## HgSiPH (space group P3m1)
r2SCAN+rVV10 results
first-neighbor distance r(Si–H): 1.49 Å
first-neighbor distance r(Si–P): 2.24 Å
first-neighbor distance r(Hg–H): 3.06 Å

## SrPd4SbP2 (space group P4/mmm)
DFT-r2SCAN results
shortest P–P distance: 2.27 Å
first-neighbor distance r(Pd–P): 2.48 Å
first-neighbor distance r(Pd–Sb): 2.69 Å
first-neighbor distance r(Sr–Pd): 3.19 Å

## Cs2KNpCl6 (space group R-3m)
r2SCAN+U results
first-neighbor distance r(Np–Cl): 2.73 Å
first-neighbor distance r(K–Cl): 2.98 Å
first-neighbor distance r(Cs–Cl): 3.82 Å

## Ho2Al3Ge4 (space group Cmce)
DFT-r2SCAN results
first-neighbor distance r(Al–Ge): 2.50 Å
first-neighbor distance r(Ho–Ge): 3.03 Å